First-principles data

r2SCAN with HSE06 band edges predicts that a magnesium-for-aluminum substitution in tetragonal Al$_2$CS (I$\bar{4}$2d, no. 122) (remark: further charges may be stable) has a zero phonon line (electron capture at charge 0) of 1.43 eV, a relaxation energy (electron capture at charge 0) of 0.27 eV, a mean phonon energy (electron capture at charge 0) of 57 meV and an emission peak if radiative (electron capture at charge 0) of 1.16 eV.
r2SCAN with HSE06 band edges predicts that Br on S's site in BiAl2S4 (P4/nnc) has a zero phonon line (hole capture at charge 0) of 2.31 eV, a relaxation energy (hole capture at charge 0) of 0.88 eV, a mean phonon energy (hole capture at charge 0) of 25 meV, a lower bound on the Huang Rhys factor (hole capture at charge 0) of 36.0, a classical barrier to nonradiative capture (hole capture at charge 0) of 0.57 eV and an emission peak if radiative (hole capture at charge 0) of 1.42 eV.
r2SCAN with HSE06 band edges predicts that the sulfur vacancy in rhombohedral CdGaAsS (R3m, no. 160) has a zero phonon line (hole capture at charge +1) of 0.70 eV, a mean phonon energy (hole capture at charge +1) of 10 meV and a classical barrier to nonradiative capture (hole capture at charge +1) of 0.01 eV.
r2SCAN with HSE06 band edges gives N on O's site in scheelite-type BaWO4 (I41/a) a zero phonon line (electron capture at charge 0) of 3.62 eV, a relaxation energy (electron capture at charge 0) of 0.90 eV, a mean phonon energy (electron capture at charge 0) of 70 meV, a lower bound on the Huang Rhys factor (electron capture at charge 0) of 12.9 and an emission peak if radiative (electron capture at charge 0) of 2.72 eV.
r2SCAN with HSE06 band edges predicts that a nickel-for-tantalum substitution in trigonal barium cadmium tantalate (P$\bar{3}$m1, no. 164) has a zero phonon line (electron capture at charge -1) of 2.59 eV, a relaxation energy (electron capture at charge -1) of 0.92 eV, a mean phonon energy (electron capture at charge -1) of 70 meV, a lower bound on the Huang Rhys factor (electron capture at charge -1) of 13.2, a classical barrier to nonradiative capture (electron capture at charge -1) of 0.76 eV and an emission peak if radiative (electron capture at charge -1) of 1.67 eV.
r2SCAN with HSE06 band edges gives the arsenic vacancy in icosahedral boron arsenide (B$_6$As) a zero phonon line (electron capture at charge +1) of 1.79 eV, a relaxation energy (electron capture at charge +1) of 0.21 eV, a mean phonon energy (electron capture at charge +1) of 64 meV, a lower bound on the Huang Rhys factor (electron capture at charge +1) of 3.3, a classical barrier to nonradiative capture (electron capture at charge +1) of 2.90 eV and an emission peak if radiative (electron capture at charge +1) of 1.57 eV.
r2SCAN with HSE06 band edges gives the oxygen vacancy in monoclinic Au$_2$(Se$_2$O$_5$)(SeO$_3$)$_2$ (C2/c, no. 15) (Wyckoff site 8f, x = 0.13, y = 0.05, z = 0.75) (remark: further charges may be stable) a zero phonon line (hole capture at charge 0) of 1.62 eV, a relaxation energy (hole capture at charge 0) of 0.51 eV, a mean phonon energy (hole capture at charge 0) of 58 meV, a classical barrier to nonradiative capture (hole capture at charge 0) of 0.60 eV, an emission peak if radiative (hole capture at charge 0) of 1.11 eV and an emission width at 300 K (hole capture at charge 0) of 0.45 eV.
r2SCAN+rVV10 with HSE06 band edges predicts that antisite tellurium on the zinc sublattice in zinc telluride has a zero phonon line (hole capture at charge -1) of 1.42 eV and a mean phonon energy (hole capture at charge -1) of 9 meV.